Calculated properties

GaBi₃Se₆ (Cmc2₁)
functional: r2SCAN+rVV10 shifted to the HSE06 gap
n(0): 3.72
optical dielectric constant: 13.9
refractive index at 589 nm: 5.13
optical anisotropy Δn in the long-wavelength limit: 0.184
Δn at 589 nm: 0.456
direct optical absorption onset E_onset at 1 μm⁻¹: 1.80 eV

Pb₂CdB₂O₆ (C2/m)
functional: r2SCAN meta-GGA
mean Bader charge on lead atoms: 1.44 e
mean Bader charge on cadmium atoms: 1.39 e
mean Bader charge on boron atoms: 2.39 e
mean Bader charge on oxygen atoms: -1.51 e

Rb4AuBr7 (C2/m)
functional: r2SCAN+rVV10
atomic volume: 37.5 A^3/atom

Hf2Pd2AlSb (I-42d), O on Sb's site, in the growth that favours it most
functional: r2SCAN with HSE06 band edges
remark: further charges may be stable
energy of formation for net charge +1 with the electron chemical potential at the VBM: 5.41 eV
energy of formation for net charge 0 with the electron chemical potential at the VBM: 5.30 eV
energy of formation for net charge -1 with the electron chemical potential at the VBM: 5.54 eV
energy of formation for net charge -2 with the electron chemical potential at the VBM: 6.24 eV
energy of formation for net charge -3 with the electron chemical potential at the VBM: 7.12 eV